formula & space group & system & functional & remark & result & experimental value \\
\hline
Rb4AuHBr2 & P2/m & - & r2SCAN+rVV10 & - & distance to the next valence band 0.73 eV & - \\
tetragonal InPS$_4$ & I$\bar{4}$ & - & r2SCAN & - & electrons per atom (filled shells, In 5s) 1.0; band centre from the valence band top (filled shells, In 5s) -6.05 eV; electrons per atom (filled shells, In 5p) 1.5; electrons per atom (filled shells, P 3p) 2.8; electrons per atom (filled shells, S 3p) 4.5; band centre from the valence band top (filled shells, S 3p) -2.26 eV & - \\
orthorhombic Rb$_2$MnFeSe$_4$ & Fddd & - & r2SCAN+rVV10 & - & calculated band gap 0.00 eV & - \\
orthorhombic Mg$_3$MoN$_4$ & Pmn2$_1$ & p-type transport & r2SCAN + spin-orbit coupling & - & highest power factor over relaxation time (300 K) 19 ×10¹⁰ W/(m K² s); highest power factor over relaxation time (600 K) 33 ×10¹⁰ W/(m K² s); highest power factor over relaxation time (900 K) 39 ×10¹⁰ W/(m K² s) & - \\
monoclinic ordered In$_{0.5}$Al$_{0.5}$Cl$_3$ & C2 & [100] axis strained uniaxially by +0.5% & rev-vdW-DF2 & - & volume 24.4 Å³ per atom & - \\
B5N3PAs & Imm2 & - & r2SCAN & - & lattice constant a 2.864 Å; lattice constant b 2.875 Å; lattice constant c 20.23 Å; density 4.029 g/cm³; mean distance to the nearest neighbour 1.729 Å & - \\
ZnIn14TcO24 & P-1 & - & HSE06 & - & calculated least direct gap 2.16 eV & - \\
FePt3 & Pmmn & - & r2SCAN + spin-orbit coupling & - & magnetic anisotropy constant 2.61 MJ/m³; magnetic anisotropy energy 0.96 meV per magnetic atom; magnetic anisotropy field 7.3 T; magnetic hardness parameter 2.02; bound on the energy product 161 kJ/m³; spin magnetisation 0.90 T & FePt3 (chemically disordered, Fm-3m): magnetic anisotropy constant 0.006 MJ/m³ (film, uniaxial Ku, disordered by ion irradiation); FePt3 (disordered fcc, Fm-3m): saturation moment per atom 1 μB (disordered by cold working, low temperature) \\
triclinic AsTeSe$_2$ & P1 & - & r2SCAN and r2SCAN+rVV10 & signs depend on the cell's orientation & Pockels coefficient (r43) 1.22 pm/V; Pockels coefficient (r31) -1.21 pm/V; Pockels coefficient (r63) -0.95 pm/V; Pockels coefficient (r32) 0.80 pm/V; Pockels coefficient (r33) 0.49 pm/V; Pockels coefficient (r41) -0.44 pm/V & - \\
tetragonal MgB$_2$GeN$_4$ & I$\bar{4}$2m & - & PBEsol+D3(BJ)-ATM & - & lowest optical phonon at the zone centre (negative if imaginary) 314.6 cm⁻¹; mean electronic relative permittivity 5.393; long-wavelength refractive index (mean over directions) 2.322; birefringence (extraordinary less ordinary index) 0.103 & - \\
C15H15NSe2 & P-1 & self-trapped hole & r2SCAN+rVV10 & - & trapping energy 0.03 eV; level above valence band 0.12 eV; distortion energy 0.09 eV & - \\
α-ZnP$_2$O$_6$ & C2/c & Li-on-Zn substitution & r2SCAN with HSE06 band edges & further charges may be stable & transition level above valence band (0/-1) 1.70 eV; transition level below conduction band (0/-1) 5.38 eV & - \\
orthorhombic In$_3$AsSe$_2$S & Pmn2$_1$ & - & HSE06 & - & calculated band gap 1.00 eV & - \\
rhombohedral Mn$_3$WO$_6$ & R$\bar{3}$ & - & r2SCAN & - & shear modulus 47 GPa; Young's modulus 127 GPa & - \\
tetragonal ZnCN$_2$ & I$\bar{4}$2d & neutral Zn vacancy defect, under zinc-rich conditions & r2SCAN & - & unrelaxed formation energy 5.88 eV; change of net moment 2 μB & - \\
tetragonal SrRu$_4$Ge$_6$ & I$\bar{4}$2m & - & r2SCAN & - & absorption of a small sphere in water (400 to 700 nm) 8.6 μm²/μm³; absorption of a small sphere in water (700 to 1350 nm) 4.8 μm²/μm³ & - \\
orthorhombic ordered NbAs$_{0.25}$P$_{0.75}$ & Pmm2 & biaxial ε$_∥$ = -3%, (001) plane & HSE06 & - & lowest optical phonon at the zone centre (negative if imaginary) 83.46 cm⁻¹ & - \\
cubic KSrIrH$_6$ & F$\bar{4}$3m & recoil-free γ-ray resonance absorption by iridium-193 & r2SCAN & - & isomer shift against Ir metal (Ir) 0.35 mm/s; quadrupole splitting (Ir) 0.00 mm/s & - \\
rhombohedral HgSiO$_3$ & R$\bar{3}$ & - & r2SCAN0 & - & formation energy -1.93 eV per atom & - \\
a-Ho$_{0.9}$Zr$_{0.1}$O$_{1.13}$N$_{0.28}$ on a gallium nitride substrate & - & - & r2SCAN with hybrid band edges & a learned potential made the glass; 4f levels left out & hole barrier -0.373 eV & - \\
tetragonal BaAuGa$_2$Si & I4mm & - & HSEsol & - & calculated band gap 0.00 eV & - \\
rhombohedral Ti$_3$Ru$_4$Ga & R$\bar{3}$m & - & r2SCAN & - & plasma frequency 3.78 eV; rms Fermi velocity 3.71 ×10⁵ m/s; resistivity times mean free path 14.5 ×10⁻¹⁶ Ω m²; lowest plasma frequency 3.72 eV; highest plasma frequency 3.88 eV; resistivity times mean free path along best axis 13.4 ×10⁻¹⁶ Ω m² & - \\
Pd(001) on OsO2(110) (rutile structure) & - & - & r2SCAN+rVV10 & - & work of separation 2.11 J/m²; work of adhesion (at most twice the metal's surface energy) 2.11 J/m²; contact angle 90 degrees; spacing 1.53 Å & - \\
tetragonal NaLi$_3$SiO$_4$ & I4$_1$/a & N-on-O substitution, 16f site at (0.05, 0.42, 0.7), most favorable growth conditions for the defect & r2SCAN with HSE06 band edges & - & formation energy with Fermi level at valence band top (charge +1) 0.40 eV; formation energy with Fermi level at valence band top (charge 0) 1.90 eV; formation energy with Fermi level at valence band top (charge -1) 5.06 eV & - \\
Mo2Mn3Si & P63/mmc & - & r2SCAN & - & field gradient Vzz (Mo) -5.28 ×10²¹ V/m²; field gradient's asymmetry (Mo) 0.20; quadrupole coupling size (Mo) 2.81 MHz; highest NQR line (Mo) 0.836 MHz; field gradient Vzz (Mn) -2.43 ×10²¹ V/m²; field gradient's asymmetry (Mn) 0.49 & - \\
sursassite (Mn$_2$Al$_3$Si$_3$O$_{11}$(OH)$_3$) & - & - & HSE06 & in its own antiferromagnetic order & net magnetic moment 0.00 μB per atom & - \\
orthorhombic RbLiNpS$_3$ & Cmcm & - & r2SCAN+rVV10 shifted to the HSE06 gap & - & refractive index at 589 nm (along a) 2.38; refractive index at 589 nm (along b) 2.12; refractive index at 589 nm (along c) 2.33 & - \\
cubic Mg$_4$AlNbO$_8$ & F$\bar{4}$3m & - & HSE06+BSE & - & binding energy of the lowest direct exciton 0.995 eV; refractive index at 589 nm with excitons 1.902 & - \\
orthorhombic Ba$_4$P$_2$O & Cmce & - & HSE06 + spin-orbit coupling & - & undoped conductivity over relaxation time (a, 900 K) 0.00056 ×10¹⁸ per Ω m s; undoped conductivity over relaxation time (b, 900 K) 0.00018 ×10¹⁸ per Ω m s; undoped conductivity over relaxation time (c, 900 K) 0.00058 ×10¹⁸ per Ω m s & - \\
InTaF6 & R-3m & - & SevenNet-l3i5 (machine-learned potential) & without LO-TO splitting & highest zone-center phonon frequency 651 cm⁻¹ & - \\
Cu3Zn2Ga & P2/c & - & r2SCAN & - & density 8.55 g/cm³; energy above competing phases 18 meV/atom; cohesive energy 3.02 eV/atom; states at Fermi level 0.25 per eV per atom & - \\
benitoite-type KCdP$_3$O$_9$ & - & - & r2SCAN & - & electrons per atom (filled shells, O 2p) 5.1; band centre from the valence band top (filled shells, O 2p) -2.93 eV & - \\